First-principles data

barite-type PbSO4 / BEEF-vdW / formation energy from the elements: -1.44 eV/atom; vs experiment: formation enthalpy = -918.4 kJ/mol (BaSO4 type, 298 K)
FrRb3At4 (#65) / r2SCAN+rVV10 / atomic volume: 55.0 Å³ per atom
PrAgPb (#186) / r2SCAN / shear modulus μ: 37.0 GPa / Young's modulus E: 93.6 GPa / lateral contraction ratio ν: 0.26 / volumetric mass density: 9.44 g cm⁻³ / B: 64.7 GPa / universal anisotropy index A^U: 0.20
Fr3CrF6 (#225) / HSE06 / magnitude of the largest Cr magnetic moment within atomic spheres: 2.44 Bohr magnetons
Ba5Sn3 (I4/mcm) / HSE06+SOC / intrinsic carrier conc. (T = 300 K): 5.9e+19 cm⁻³ / intrinsic carrier conc. (T = 600 K): 1.1e+20 cm⁻³ / intrinsic carrier conc. (T = 900 K): 1.9e+20 cm⁻³
amorphous Ba2La2O5 on 4H-SiC / r2SCAN with hybrid band edges (remark: a learned potential made the glass) / valence band offset (barrier for holes): 1.438 eV
rhombohedral BiI3, H interstitial defect / HSE06 (remark: further charges may be stable) / charge-state transition level (+1/-1) referenced to the VBM: 1.94 eV / charge-state transition level (+1/-1) under the CBM: 1.14 eV
hexagonal perovskite Ba3LaRu2O9 / r2SCAN (remark: has imaginary modes; without LO-TO splitting) / maximum zone-center phonon frequency (no LO-TO splitting): 778 cm^-1
K3NaMg2F9 (#164) / r2SCAN / number of electrons in occupied 3p states per K atom: 6.0 / EF-referenced center of mass of the occupied K 3p partial DOS: -9.47 eV / number of electrons in occupied 2p states per F atom: 5.8 / EF-referenced center of mass of the occupied F 2p partial DOS: -1.14 eV
TaAg3Al2 (#194) / PET-OMAD-S (machine-learned potential) / elastic stiffness coefficient c44: 27.52 GPa / Poisson's ratio from the Hill-averaged bulk and shear moduli: 0.359 / vL (polycrystal): 4.329 km/s / transverse elastic wave velocity in the polycrystal: 2.027 km/s / θD^el: 267.5 K
TaAu3 (P-6m2) / SCAN / atomic volume: 17.2 Å³ per atom
MgCd2ZnTe4 (#82) / r2SCAN+rVV10 and r2SCAN / elastic modulus c11: 56.2 GPa / elastic modulus c12: 37.4 GPa / elastic modulus c13: 37.5 GPa / elastic modulus c33: 56.6 GPa / elastic modulus c44: 21.4 GPa / elastic modulus c66: 21.9 GPa